Simulation summary

Q: What does r²SCAN+U give for CaMn3Sn4O12 (Im-3)?
A: The conduction-band effective mass is 0.30 m0.

Task: estimate the HSEsol result for orthorhombic GaAlBP3 (Imm2, No. 44).
Answer: conduction-band effective mass 0.35 m0

Q: What does DFT-PBEsol give for monoclinic MgCd2ZnTe4 (Cm, No. 8)?
A: The conduction-band effective mass is 0.09 m0.

Task: estimate the BEEF-vdW result for C5P4 (R3c).
Answer: conduction-band effective mass 2.24 m0